DFT results

According to r²SCAN with HSE06 band edges, a Cl_{O} center in cubic yttrium oxide (in the growth limit that most favours this defect) (remark: further charges may be stable) has a formation energy with Fermi level at valence band top (charge +1) of -2.82 eV and a formation energy with Fermi level at valence band top (charge -1) of 7.48 eV.
At the r²SCAN with HSE06 band edges level, a Cl_{O} center in MgPt₃O₆ [No. 65] (Wyckoff position 4j (0, 0.15, 0.5), chemical potentials set by the decomposition products) (remark: further charges may be stable) shows a formation energy with Fermi level at valence band top (charge +1) of 2.51 eV and a formation energy with Fermi level at valence band top (charge 0) of 3.71 eV.
According to r²SCAN with HSE06 band edges, a V_{Ga} center in CaGa₂P₂ [No. 194] (in the growth limit that most favours this defect) (remark: further charges may be stable) has a formation energy with Fermi level at valence band top (charge -3) of 2.33 eV.
According to r²SCAN+rVV10 with HSE06 band edges, a V_{Cd} center in ordered Mg₀.₅Cd₀.₅Te [No. 115] (in the growth limit that most favours this defect) (remark: further charges may be stable) has a formation energy with Fermi level at valence band top (charge +3) of 1.75 eV, a formation energy with Fermi level at valence band top (charge +2) of 1.54 eV, a formation energy with Fermi level at valence band top (charge 0) of 2.35 eV, a formation energy with Fermi level at valence band top (charge -1) of 2.69 eV and a formation energy with Fermi level at valence band top (charge -2) of 3.83 eV.
According to r²SCAN with HSE06 band edges, F on O's site in Ba(ClO3)2·H2O [C2/c] (site 4e at 0 0.8 0.25, in equilibrium with the phases into which the crystal would decompose) (remark: further charges may be stable) has a formation energy with Fermi level at valence band top (charge +1) of 0.10 eV, a formation energy with Fermi level at valence band top (charge 0) of 2.90 eV and a formation energy with Fermi level at valence band top (charge -1) of 6.58 eV.
At the r²SCAN+rVV10 with HSE06 band edges level, a Sb_{Te} center in LaSb₃Te₆ [No. 11] (Wyckoff position 2e (0.13, 0.25, 0.48), at the chemical potential limit most favorable to the defect) shows a formation energy with Fermi level at valence band top (charge 0) of 0.66 eV and a formation energy with Fermi level at valence band top (charge -1) of 0.66 eV.
According to r²SCAN with HSE06 band edges, a F_{O} center in Bi₃ScO₆ [No. 148] (at (0.02, 0.17, 0.88), Wyckoff 18f, defect E_form minimized over allowed chemical potentials) (remark: further charges may be stable) has a formation energy with Fermi level at valence band top (charge +1) of -1.69 eV and a formation energy with Fermi level at valence band top (charge -1) of 3.83 eV.
At the r²SCAN with HSE06 band edges level, an aluminum antisite on the bismuth site in Al₅Bi₃O₁₂ [Ia3̄d, cubic] (optimal growth conditions for forming the defect) (remark: further charges may be stable) shows a formation energy with Fermi level at valence band top (charge 0) of 2.07 eV, a formation energy with Fermi level at valence band top (charge -1) of 5.89 eV and a formation energy with Fermi level at valence band top (charge -2) of 9.11 eV.
According to r²SCAN with HSE06 band edges, Si on Al's site in calcium ferrite-type MgAl2O4 [Pnma] (site 4c at 0.09 0.25 0.9, in the growth that favours it most) has a formation energy with Fermi level at valence band top (charge +1) of -3.06 eV and a formation energy with Fermi level at valence band top (charge -1) of 9.93 eV.
At the r²SCAN with HSE06 band edges level, an Asᵢ center in WZ aluminum arsenide (in the growth limit that most favours this defect) (remark: further charges may be stable) shows a formation energy with Fermi level at valence band top (charge +3) of 2.47 eV, a formation energy with Fermi level at valence band top (charge +2) of 2.69 eV, a formation energy with Fermi level at valence band top (charge +1) of 2.74 eV, a formation energy with Fermi level at valence band top (charge 0) of 3.19 eV, a formation energy with Fermi level at valence band top (charge -1) of 4.35 eV and a formation energy with Fermi level at valence band top (charge -2) of 7.29 eV.
At the r²SCAN with HSE06 band edges level, a Sb_{Ge} center in Mg₂GeO₄ (magnesium orthogermanate) [No. 74] (in the growth limit that most favours this defect) (remark: further charges may be stable) shows a formation energy with Fermi level at valence band top (charge +1) of -2.88 eV and a formation energy with Fermi level at valence band top (charge -1) of 6.06 eV.
At the r²SCAN with HSE06 band edges level, a Cu_{Ba} center in tetragonal barium titanate [No. 99] (in the growth limit that most favours this defect) (remark: By its imaginary polar vibration the perfect crystal would distort at 0 K, and these numbers are for the undistorted form) shows a formation energy with Fermi level at valence band top (charge +1) of -0.26 eV, a formation energy with Fermi level at valence band top (charge 0) of 1.11 eV and a formation energy with Fermi level at valence band top (charge -1) of 3.72 eV.
At the r²SCAN with HSE06 band edges level, an Oᵢ center in IrV₃O₉ [No. 15] (in the growth limit that most favours this defect) (remark: further charges may be stable) shows a formation energy with Fermi level at valence band top (charge -1) of 2.29 eV and a formation energy with Fermi level at valence band top (charge -2) of 2.76 eV.
According to r²SCAN with HSE06 band edges, a N_{O} center in rhombohedral perovskite lanthanum gallate (in the growth limit that most favours this defect) has a formation energy with Fermi level at valence band top (charge +3) of -1.41 eV, a formation energy with Fermi level at valence band top (charge 0) of 2.76 eV and a formation energy with Fermi level at valence band top (charge -1) of 4.71 eV.
At the r²SCAN with HSE06 band edges level, a F_{S} center in Cu₂CdSiSeS₃ [No. 8] (4b site (0.36, 0.28, 0.23), under growth conditions most favorable to the defect) (remark: further charges may be stable) shows a formation energy with Fermi level at valence band top (charge +1) of 0.38 eV, a formation energy with Fermi level at valence band top (charge 0) of 2.22 eV, a formation energy with Fermi level at valence band top (charge -1) of 4.05 eV, a formation energy with Fermi level at valence band top (charge -2) of 6.41 eV and a formation energy with Fermi level at valence band top (charge -3) of 9.19 eV.
At the r²SCAN with HSE06 band edges level, interstitial H in Bi12SiO20 [I23] (in the growth that favours it most) shows a formation energy with Fermi level at valence band top (charge +1) of -1.47 eV and a formation energy with Fermi level at valence band top (charge -1) of 4.17 eV.
According to r²SCAN with HSE06 band edges, a Cuᵢ center in LiAuF₄ (lithium tetrafluoroaurate) [No. 15] (in the growth limit that most favours this defect) has a formation energy with Fermi level at valence band top (charge +2) of -1.51 eV, a formation energy with Fermi level at valence band top (charge 0) of 2.46 eV and a formation energy with Fermi level at valence band top (charge -1) of 5.69 eV.
According to r²SCAN with HSE06 band edges, a V_{O} center in Bi₇Nb₃O₁₈ [No. 1] (lattice site 1a (0.31 0.47 0.93), growth environment most favourable for its incorporation) (remark: further charges may be stable) has a formation energy with Fermi level at valence band top (charge +2) of -3.52 eV, a formation energy with Fermi level at valence band top (charge +1) of -0.94 eV and a formation energy with Fermi level at valence band top (charge 0) of 1.58 eV.
According to r²SCAN+rVV10 with HSE06 band edges, a Co_{Te} center in Bi₂WO₄(TeO₃)₂ [No. 15] (in the growth limit that most favours this defect) (remark: further charges may be stable) has a formation energy with Fermi level at valence band top (charge +1) of 2.38 eV, a formation energy with Fermi level at valence band top (charge 0) of 2.91 eV, a formation energy with Fermi level at valence band top (charge -1) of 3.96 eV, a formation energy with Fermi level at valence band top (charge -2) of 6.08 eV and a formation energy with Fermi level at valence band top (charge -3) of 10.17 eV.
According to r²SCAN with HSE06 band edges, a Ga_{In} center in Zn₃InGaO₆ [No. 160] (in the growth limit that most favours this defect) has a formation energy with Fermi level at valence band top (charge 0) of 0.47 eV.
According to r²SCAN+rVV10 with HSE06 band edges, a Hᵢ center in ordered InAs₀.₂₅P₀.₇₅ [No. 38] (in the growth limit that most favours this defect) (remark: further charges may be stable) has a formation energy with Fermi level at valence band top (charge +1) of 0.97 eV and a formation energy with Fermi level at valence band top (charge -1) of 3.13 eV.
At the r²SCAN with HSE06 band edges level, a Ge_{P} center in Zn₇P₁₀ [No. 43] (16b site (0.05, 0.37, 0.6), under growth conditions most favorable to the defect) shows a formation energy with Fermi level at valence band top (charge +1) of 0.54 eV, a formation energy with Fermi level at valence band top (charge 0) of 1.04 eV and a formation energy with Fermi level at valence band top (charge -1) of 1.64 eV.
According to r²SCAN+rVV10 with HSE06 band edges, a Hᵢ center in CuAu-I In₀.₅Al₀.₅As (in the growth limit that most favours this defect) has a formation energy with Fermi level at valence band top (charge +1) of 1.20 eV and a formation energy with Fermi level at valence band top (charge -1) of 2.80 eV.
According to r²SCAN+rVV10 with HSE06 band edges, a V_{Se} center in Ga₂SbSe₄ [No. 126] (in the growth limit that most favours this defect) has a formation energy with Fermi level at valence band top (charge +2) of 0.36 eV, a formation energy with Fermi level at valence band top (charge +1) of 1.52 eV, a formation energy with Fermi level at valence band top (charge 0) of 1.94 eV, a formation energy with Fermi level at valence band top (charge -1) of 3.54 eV, a formation energy with Fermi level at valence band top (charge -2) of 4.81 eV and a formation energy with Fermi level at valence band top (charge -3) of 6.70 eV.